First-principles data

formula; space group; case; method; result
B6 Nb1 V4; Cmmm; -; r²SCAN; "energy above the ground-state hull 15 meV/atom; cohesive energy E_c 6.53 eV per atom; D(E_F) 0.32 per eV per atom; γ_bare 8.4 mJ/(mol K²); density ρ 6.01 g/cc"
V2RhPt3; Pmm2; -; r²SCAN; "energy above the ground-state hull 34 meV/atom; cohesive energy E_c 5.85 eV per atom; D(E_F) 0.68 per eV per atom; γ_bare 9.66 mJ/(mol K²); density ρ 15.33 g/cc; formation energy E_f calculated with spin–orbit coupling (SOC) -0.536 eV per atom"
Co3 Mo2; R-3m; keeping the Fe2Co3 lattice; PBEsol+DMFT; Sommerfeld coefficient γ 34.410 mJ/(mol K²)
Ti4Cu2O; Fd-3m; -; r²SCAN; "energy above the ground-state hull 0.0 meV/atom; cohesive energy E_c 5.16 eV per atom; D(E_F) 0.57 per eV per atom; γ_bare 9.38 mJ/(mol K²); density ρ 6.01 g/cc"